When trigonal GeSi7O16 [P3_121] is calculated with r²SCAN, the Froehlich coupling parameter of the electron polaron is 1.79, the polaron binding energy E_pol (electron) is 179 meV, the conduction-band polaron mass is 0.80 m_0 and the mean energy of the longitudinal polar phonons is 98 meV.

When caoxite (CaC2O4·3H2O) is calculated with r²SCAN+rVV10 and r²SCAN, the Froehlich coupling parameter of the electron polaron is 9.99, the Frohlich coupling strength for holes is 14.7 and the mean energy of the longitudinal polar phonons is 64 meV.